Within r2SCAN, HoRh3B (Pm-3m) is found to have a bare intraband plasma frequency ħω_p of 3.67 eV, a first (lowest) plasmon energy of 13.64 eV, a percentage of solar radiation absorbed by an opaque slab of 48 %, a visible light transmission (VLT) through a 10 nm film of 16 % and an absorptive part ε_2 of the interband dielectric function averaged from 800 to 2500 nm of 14. the HgCdTe (Hg content 37.5%)/CdMgTe (Cd content 75%) heterojunction, (001) orientation, at the in-plane lattice constant of CdTe was studied in HSE06 with spin–orbit coupling, where its CBO (second layer relative to the first layer) equals 0.695 eV, its VBO (first layer relative to the second layer) equals 0.345 eV, its computed energy gap of the first layer equals 0.603 eV and its computed energy gap of the second layer equals 1.643 eV. Within r2SCAN, orthorhombic Sn2Ni2NbY (Pmn2_1, orthorhombic) is found to have an Y 4d orbital occupancy per atom of 2.3, an occupied Y 4d band centre relative to the VBM of -1.98 eV, a Nb 4d orbital occupancy per atom of 4.3, an occupied Nb 4d band centre relative to the VBM of -2.08 eV, a Ni 3d orbital occupancy per atom of 8.8 and an occupied Ni 3d band centre relative to the VBM of -1.98 eV. tetragonal Al2Zn2Y (P4/nmm, tetragonal) was studied in PET-MAD-S 1.6 (machine-learned potential), where its elastic constant C44 equals 42.59 GPa, its highest Γ-point phonon frequency of the simulation cell equals 351.7 cm^-1, its Voigt-Reuss-Hill Poisson ratio ν_VRH equals 0.278, its polycrystalline longitudinal sound velocity equals 5.277 km s⁻¹, its shear sound speed (polycrystalline) equals 2.926 km s⁻¹ and its Θ_D (elastic) equals 368.8 K. A Sn interstitial (Sn_i) in tetragonal SnMgN2 (I-42d, tetragonal) was studied in HSE06 (remark: further charges may be stable), where its E(1+/0) - E_VBM equals 2.15 eV and its E_CBM - E(1+/0) equals 0.03 eV. tetragonal Zn3CuLa2Ge4 (P-4m2, tetragonal) was studied in r2SCAN, where its DOS at the Fermi level equals 0.21 per eV per atom. Cu2In2SiS6 (Cc) was studied in r2SCAN, static, by perturbation theory, where its maximum co-polarised NLO coefficient d in the static limit equals 28.19 pm/V and its powder-averaged static SHG coefficient equals 16.13 pm/V. Sb migration by the interstitial mechanism in CdTe (zinc-blende, charge +1) was studied in RPA+ on r2SCAN's orbitals (remark: The search reached its limit of time before it had tried every likely hop, so a lower path is likelier than usual; r2SCAN's gap at that k-point is only 0.37 eV in one structure, and the RPA is unsure at small gaps; this method missed its lab check), where its three-dimensional diffusion barrier equals 0.59 eV. Within r2SCAN with spin–orbit coupling, orthorhombic SnMgCu2Te4 (Pmn2_1, orthorhombic) is found to have a magnitude of the valence-band spin splitting of 0.00 meV, a spin-splitting coefficient α_VB of 0.11 eV Å and a spin splitting of the conduction band of 11 meV. Within r2SCAN, tetragonal PbNi6Cr (P4/mmm, tetragonal) is found to have an electronic DOS in a window of about ±0.2 eV centered on the Fermi energy of 0.951 states/eV per atom, a spin polarization near the Fermi level of 46.38 % and a maximum atom-resolved spin moment of 2.273 μB. Within r2SCAN, hexagonal Ga2La (P6/mmm, hexagonal) is found to have an avg. on-site spring constant k of La of 82 N/m and an avg. on-site spring constant k of Ga of 103 N/m. Within r2SCAN, tetragonal Mo4W5 (I4/mmm, tetragonal) (uniaxial [110] strain of +4.5%) is found to have a lattice parameter along the a axis of 9.636 Å, a c-axis length of 3.141 Å, a ρ_calc of 14.87 g cm⁻³, a nearest-neighbor distance averaged over all atoms of 2.704 Å, a shortest center-to-vertex distance in the W coordination polyhedron of 2.704 Å and a distance from W to its farthest first-shell neighbor of 2.817 Å. AlB2N2P (I-4m2) was studied in r2SCAN, where its ΔH_f equals -0.73 eV atom⁻¹. Within HSE06, of the electrons alone, at long wavelengths, monoclinic SnTi3O8 (P2/m, monoclinic) is found to have a birefringence magnitude of 0.228 and a RI of 2.313. Within r2SCAN, spinel Ni2GeO4 is found to have an average volume per atom of 9.9 Å³ per atom. V3Si/BP (001) was studied in r2SCAN with HSE06 band edges (remark: this method failed a lab check: a barrier's change between two contacts on one III–V crystal; this method failed a lab check: a barrier's change between two nitrides or other such compounds on Si or Ge), where its E_c − E_F at the interface equals 1.09 eV and its E_F − E_v at the interface equals 0.86 eV. cubic RuCoFeGe (F-43m, cubic) was studied in r2SCAN, where its modulus of elasticity in shear equals 81.8 GPa, its E-modulus equals 219 GPa, its transverse contraction ratio equals 0.34, its ρ_calc equals 9.57 g cm⁻³, its bulk modulus of elasticity equals 224 GPa and its A^U equals 1.1. Within r2SCAN, tetragonal RhLaBaO4 (I4mm, tetragonal) is found to have a ΔH_f of -2.52 eV atom⁻¹. tetragonal GaAuV (P4/nmm, tetragonal) was studied in r2SCAN, where its modulus of elasticity in shear equals 36.8 GPa, its E-modulus equals 99.8 GPa, its transverse contraction ratio equals 0.36, its ρ_calc equals 11.4 g cm⁻³, its bulk modulus of elasticity equals 113 GPa and its A^U equals 0.76. tetragonal AuPd6Ge (P4/mmm, tetragonal) was studied in r2SCAN, where its ΔH_f equals -0.20 eV atom⁻¹. Within r2SCAN, scheelite-type BaMoO4 (I41/a) is found to have a hole Fröhlich mass of 4.3 m_0 and a Frohlich mass (electron) of 3.0 m_0. Within HSE06, monoclinic C5H5N5O5 (C2/c, monoclinic) is found to have a computed bandgap energy of 2.26 eV. Within r2SCAN+rVV10, orthorhombic VCs2Se3 (Cmcm, orthorhombic) is found to have a hole effective mass along [001] of 5.0 m_0. B substituting for Al (B_Al) (site 2 of 3) in monoclinic Al3InP4 (Pm, monoclinic) (1/12 substitution) was studied in r2SCAN, where its energy of substitution equals 1.83 eV. triclinic Ba7AgB6O18 (P-1, triclinic) was studied in r2SCAN, where its Ag 4d orbital occupancy per atom equals 9.2, its occupied Ag 4d band centre relative to the VBM equals -4.08 eV, its Ba 5p orbital occupancy per atom equals 5.9, its occupied Ba 5p band centre relative to the VBM equals -10.61 eV, its B 2p orbital occupancy per atom equals 1.1 and its occupied B 2p band centre relative to the VBM equals -4.00 eV. Within r2SCAN, orthorhombic Al6Mn6Zr (Imm2, orthorhombic) is found to have an elastic stiffness constant C11 of 270 GPa, an elastic stiffness constant C12 of 25.2 GPa, an elastic stiffness constant C13 of 29.8 GPa, an elastic stiffness constant C22 of 222 GPa, an elastic stiffness constant C23 of 49.7 GPa and an elastic stiffness constant C33 of 195 GPa. monoclinic Al2S3 (Cc, monoclinic) was studied in r2SCAN, where its mean phonon frequency ⟨ω⟩ for Al atoms equals 326 cm^-1 and its mean phonon frequency ⟨ω⟩ for S atoms equals 258 cm^-1. triclinic Cr2NiO6 (P-1, triclinic) was studied in r2SCAN+U, where its d_NN(Cr–O) equals 1.56 Å and its d_NN(Ni–O) equals 1.96 Å. trigonal SnErKBr6 (P312, trigonal) was studied in r2SCAN+rVV10 shifted to the HSE06 gap (remark: 4f levels left out), where its photon energy at which the direct absorption coefficient reaches 1 μm⁻¹ equals 4.28 eV, its computed absorption threshold measured from the band-gap energy equals 0.01 eV, its photon energy at which the direct absorption coefficient reaches 10 μm⁻¹ equals 4.37 eV, its α_direct at λ = 589 nm equals 0.00 per μm and its maximum theoretical PV efficiency for a 0.5-micrometer-thick absorber (direct absorption only) equals 0.0 %. monoclinic C6H4ClIO2S (P2_1/c, monoclinic) was studied in r2SCAN+rVV10, where its C 2p orbital occupancy per atom equals 2.8, its occupied C 2p band centre relative to the VBM equals -4.54 eV, its H 1s orbital occupancy per atom equals 0.7, its occupied H 1s band centre relative to the VBM equals -5.53 eV, its O 2p orbital occupancy per atom equals 4.7 and its occupied O 2p band centre relative to the VBM equals -3.87 eV. Within AM05, cubic Ga4Mn4WCr3Mo4 (P-43m, cubic) (lattice fixed to that of Mo4Cr3WMn4Al4) is found to have a net spin moment of 0.48 Bohr magnetons per atom. Within r2SCAN, Sc2TiInN (P4/mmm) is found to have an imaginary part of the interband dielectric function at 3 eV of 15 and an imaginary part of the interband dielectric function at 5 eV of 7.1.